DFT results

KBaB$_5$O$_9$ (space group P2$_1$/c) by rVV10 → length of lattice vector a 6.731 Å, cell parameter along the b axis 14.524 Å, unit-cell edge length c 8.424 Å, angle β between lattice vectors a and c 104.76 °
Tl2SnTeSe (space group P21/m) by r2SCAN+rVV10 → interband part of Im ε(ω) at a photon energy of 0.5 eV 0.69, interband part of Im ε(ω) at a photon energy of 0.75 eV 1.7, interband part of Im ε(ω) at a photon energy of 1 eV 2.0, interband part of Im ε(ω) at a photon energy of 1.25 eV 2.4, interband part of Im ε(ω) at a photon energy of 1.5 eV 3.7, interband part of Im ε(ω) at a photon energy of 2 eV 12
C$_{10}$H$_{20}$MnO$_{12}$ (space group P-1) by r2SCAN+U+rVV10 → calculated smallest direct gap 3.37 eV
WTi$_5$C$_3$N$_3$ (space group P4mm), in the unit cell of HfTi$_5$C$_3$N$_3$ by r2SCAN → average nearest-neighbor distance 2.140 Å, mean W-site bond distance (CN = 6) 2.179 Å